Calculated properties

TlFeF6 in R-3 by DFT (PBEsol) => largest on-site spin moment 3.872 μB
MnCrF5 in C2/c by AK13 => largest on-site spin moment 4.701 μB
MnZnF4 in Pnc2 by hybrid DFT (HSE06) (remark: not the ground state) => largest on-site spin moment 4.444 μB
rutile GeO2 in P4_2/mnm, Rh_Ge defect, site fraction 1/8 by r2SCAN+D3(BJ)-ATM (remark: doubtful: differences from other cells or methods may come from unequal k-meshes, smearings or other settings) => largest on-site spin moment 0.554 μB
alpha-TeVO4 in P2_1/c by SCAN => largest on-site spin moment 1.031 μB
Ti2Cr2GaS8 in Imm2 by HSEsol => largest on-site spin moment 2.912 μB
C2H8CoN2O4Te2 in P2_1/c, at 8 GPa by rVV10 => largest on-site spin moment 0.877 μB
CuMg3O4 in R-3m by hybrid DFT (HSE06) => largest on-site spin moment 0.642 μB